{"formula": "LaPd₂SbAs", "sg": "P4/nmm", "xc": "PET-OMat-S (machine-learned potential)", "cell volume V (10 atoms) [Å³]": 216.4}
{"formula": "Ni₅SiAs", "sg": "P4/mmm", "xc": "r²SCAN", "cell volume V [Å³]": 80.99, "number of formula units Z": 1}
{"formula": "YbFeIn₅", "sg": "P4/mmm", "xc": "PBEsol", "remark": "not the ground state", "cell volume V [Å³]": 152.3, "number of formula units Z": 1, "volume per atom [Å³]": 21.76}
{"formula": "TiWS₂Se₂", "sg": "P-3m1", "xc": "LDA", "cell volume V [Å³]": 224.9, "number of formula units Z": 2}
{"formula": "Rb₂Pd₃Se₄", "sg": "Fmmm", "xc": "rev-vdW-DF2", "cell volume V (Z = 4) [Å³]": 969.2}
{"formula": "Sc2InAl", "sg": "Pmmm", "xc": "r²SCAN", "cell volume V [Å³]": 83.16, "number of atoms in the cell": 4}
{"formula": "MgPt₆Ga", "sg": "P4/mmm", "xc": "OFR2", "cell volume V (Z = 1) [Å³]": 118.8}
{"formula": "ThSi2-type barium digermanide", "xc": "rVV10", "cell volume V (Z = 4) [Å³]": 352.1, "volume per atom [Å³]": 29.34}
{"formula": "keithconnite (Pd₂₀Te₇)", "xc": "r²SCAN", "cell volume V (hexagonal axes, 81 atoms) [Å³]": 1394, "volume per atom [Å³]": 17.21}
{"formula": "CuAuSe₂S₂", "sg": "P2₁/m", "xc": "r²SCAN", "cell volume V (Z = 2) [Å³]": 255.6, "volume per atom [Å³]": 21.30}
{"formula": "SrCu2O2", "sg": "I41/amd", "xc": "rigid-ion Morse (force field)", "remark": "doubtful: it relaxed to a cell whose proportions differ from the given one's by over 8%", "cell volume V [Å³]": 273.3, "number of formula units Z": 4}
{"formula": "CrAlB₃", "sg": "Cm", "xc": "PBE", "cell volume V (Z = 2) [Å³]": 91.90, "volume per atom [Å³]": 9.190}
{"formula": "VRuSi", "sg": "F-43m", "xc": "PET-OMat-S (machine-learned potential)", "cell volume V [Å³]": 186.3, "number of atoms in the cell": 12, "volume per atom [Å³]": 15.52}
{"formula": "RuIrNiSi₆", "sg": "P3m1", "xc": "PBE", "cell volume V (9 atoms) [Å³]": 133.0}
{"formula": "LiSeO4", "sg": "P-1", "xc": "PBEsol", "cell volume V [Å³]": 150.1, "number of formula units Z": 2}
{"formula": "ordered Sn₀.₅Ge₀.₅", "sg": "P-3m1", "xc": "GFN1-xTB (tight binding)", "cell volume V (4 atoms) [Å³]": 114.2}
{"formula": "Bi₄SeS₃I₄", "sg": "Pm", "xc": "PET-MAD-S 1.6 (machine-learned potential)", "cell volume V (Z = 1) [Å³]": 397.9}
{"formula": "wurtzite gallium phosphide", "sg": "P6₃mc", "xc": "PBE", "cell volume V (Z = 2) [Å³]": 83.90, "volume per atom [Å³]": 20.97}
{"formula": "PtAu", "sg": "P4/nmm", "xc": "r²SCAN", "cell volume V (Z = 2) [Å³]": 65.44, "volume per atom [Å³]": 16.36}
{"formula": "MgScCo₂Ni₂", "sg": "Imm2", "xc": "PET-OMat-S (machine-learned potential)", "cell volume V (Z = 2) [Å³]": 160.5}
{"formula": "C20H28N2O10", "sg": "P-1", "xc": "r2SCAN+rVV10", "cell volume V (Z = 1) [Å³]": 503.4, "volume per atom [Å³]": 8.390}
{"formula": "Ti8CN3", "sg": "C222", "xc": "GFN1-xTB (tight binding)", "cell volume V (24 atoms) [Å³]": 296.6}
{"formula": "K₃Cu₅Te₄", "sg": "P-3m1", "xc": "HSE06+D3", "cell volume V [Å³]": 629.3, "number of formula units Z": 2}
{"formula": "AgCl", "sg": "P63mc", "xc": "LDA", "cell volume V [Å³]": 96.11, "number of atoms in the cell": 4, "volume per atom [Å³]": 24.03}